{"compound": "telluronevskite (Bi3TeSe2)", "space_group": "P-3m1", "method": "r2SCAN+rVV10", "unit cell volume [Å³]": 379.7, "number of atoms in the cell": 12}
{"compound": "Ti2S3", "space_group": "R-3", "method": "r2SCAN+D3(BJ)-ATM", "unit cell volume (hexagonal axes) [Å³]": 522.0, "number of atoms in the cell": 30}
{"compound": "C40 niobium disilicide", "method": "DFT-PBE", "unit cell volume [Å³]": 133.2, "number of atoms in the cell": 9, "volume per atom [Å³]": 14.80}
{"compound": "Zr3Zn2Al", "space_group": "P4/mmm", "method": "DFT-r2SCAN", "unit cell volume (Z = 1) [Å³]": 111.6, "volume per atom [Å³]": 18.60}
{"compound": "CaNi2Sn3", "space_group": "C2/m", "method": "DFT-r2SCAN", "unit cell volume (Z = 6) [Å³]": 733.7}
{"compound": "Y3ScSi6Ge6", "space_group": "Cm", "method": "DFT-r2SCAN", "unit cell volume [Å³]": 617.4, "number of formula units Z": 2, "volume per atom [Å³]": 19.29}
{"compound": "beta-YF3-type gadolinium trifluoride", "method": "DFT-r2SCAN", "unit cell volume [Å³]": 201.0, "number of atoms in the cell": 16, "volume per atom [Å³]": 12.56}
{"compound": "YNi2B2C", "space_group": "I4/mmm", "method": "revTPSS", "unit cell volume (12 atoms) [Å³]": 127.4}
{"compound": "WPt6Zn", "space_group": "P4/mmm", "method": "DFT-PBEsol", "unit cell volume [Å³]": 118.3, "number of formula units Z": 1, "volume per atom [Å³]": 14.79}
{"compound": "rock-salt tungsten mononitride", "method": "PW91", "unit cell volume [Å³]": 82.79, "number of formula units Z": 4}
{"compound": "AlAsSnSe", "space_group": "P3m1", "method": "HSE06+D3", "unit cell volume [Å³]": 110.2, "number of atoms in the cell": 4}
{"compound": "Ti2VO5", "space_group": "Cmcm", "method": "r2SCAN+U", "unit cell volume (Z = 4) [Å³]": 371.2}
{"compound": "Ba2MgCl6", "space_group": "P-62m", "method": "r2SCAN+rVV10", "unit cell volume (Z = 1) [Å³]": 225.3, "volume per atom [Å³]": 25.03}
{"compound": "C5H8N2S", "space_group": "Cmcm", "method": "r2SCAN+rVV10", "unit cell volume (64 atoms) [Å³]": 602.9}
{"compound": "YSc2Al6", "space_group": "P6/mmm", "method": "PET-OMat-S (machine-learned potential)", "unit cell volume [Å³]": 173.3, "number of formula units Z": 1}
{"compound": "Sr2BiFeO6", "space_group": "C2/m", "method": "r2SCAN+U", "unit cell volume [Å³]": 265.0, "number of atoms in the cell": 20}
{"compound": "Sn3Ge2C9", "space_group": "R3m", "method": "vdW-DF2", "unit cell volume (hexagonal axes) [Å³]": 575.3, "number of formula units Z": 3}
{"compound": "Sr5PbS6", "space_group": "P-31m", "method": "DFT-HSE06", "unit cell volume (12 atoms) [Å³]": 332.3}
{"compound": "AlBiO3", "space_group": "C2/m", "method": "PET-OMat-S+D3(BJ) (machine-learned potential)", "unit cell volume (20 atoms) [Å³]": 242.7}
{"compound": "rutile-type calcium bromide", "space_group": "P42/mnm", "method": "DFT-r2SCAN", "unit cell volume [Å³]": 202.2, "number of atoms in the cell": 6}
{"compound": "Hf2ZrPd", "space_group": "P4/mmm", "method": "DFT-r2SCAN", "unit cell volume [Å³]": 80.72, "number of atoms in the cell": 4}
{"compound": "Li2InBS4", "space_group": "I-4", "method": "DFT-r2SCAN", "unit cell volume (Z = 2) [Å³]": 300.1, "volume per atom [Å³]": 18.76}
{"compound": "RbCuSb2Te4", "space_group": "P2/m", "method": "r2SCAN+rVV10", "unit cell volume (Z = 2) [Å³]": 525.0, "volume per atom [Å³]": 32.81}
{"compound": "Ge11C", "space_group": "P3m1", "method": "DFT-r2SCAN", "unit cell volume [Å³]": 253.1, "number of formula units Z": 1}